First-principles data

DFT (r2SCAN) gives Sc₃Zn₃Al (space group Imm2) a 3d-projected local density of states at the Fermi level per eV per scandium atom of 1.04, a 3d-projected local density of states at the Fermi level per eV per zinc atom of 0.015 and a 3p-projected local density of states at the Fermi level per eV per aluminum atom of 0.29.